Simulation summary

When Hg4SnSe2Te3 [R-3m, No. 166] is calculated with DFT (PBEsol), the unit-cell volume (hexagonal axes) is 781.6 Å³ and the number of formula units Z is 3.
We ran DFT (PBEsol) on beta-tin-type InSb [I-4m2] and found that its unit-cell volume (4 atoms) is 106.9 Å³.
When MnSbF7 [C2/m, No. 12] is calculated with r2SCAN+rVV10, the unit-cell volume (Z = 4) is 597.6 Å³.
When Nb2Be17 intermetallic [R-3m, No. 166] is calculated with DFT (r2SCAN), the unit-cell volume (hexagonal axes) is 504.4 Å³ and the number of atoms in the cell is 57.